First-principles data

Compound, Space group, Case, Functional, Average surface energy of the two slab faces [J m-2], Mean direction-averaged surface stress (tensile positive) [N/m]
La2Ir3Sb4, Pnma, "(101) surface, ending in La over LaSb, half a plane of Ir and Sb and, on the other side, ending in half a plane of Ir over Sb, La, La, Ir, 2 Sb, Sb, 2 Ir, Sb, Sb, 2 Ir, Sb, 2 Sb, Ir, La, La, La, Sb, LaSb, 2 Ir and Sb", r²SCAN, 1.11, 0.3
(110) La₂YB₁₀O₁₉ surface, C2, "top layer O, then BO and, on the other side, top layer B, then 3 O", r²SCAN, 0.81, 0.4